Compound  Space group  Case  Functional  Remark  E_f [eV]
KVTeO6  P3  v_O (q = 0) center, O-rich  r2SCAN+U  -  1.6
NiAs-type platinum monobismuthide  -  V_Pt (q = 0) center, 32-atom cell, Pt-rich  LDA  -  0.7
Li7Sn2  Cmmm  V_Li (q = 0) center (site 1 of 6), 36-atom cell, Sn-rich  PBEsol  -  0.3
SrAl4  I4/mmm  N_i (q = 0) center, 25-atom cell, Sr-rich  WC  doubtful: it includes the strain energy of another functional's geometry  -1.4
ilmenite sodium bismuthate  R-3  V_O (q = 0) center, O-rich  r2SCAN  -  1.6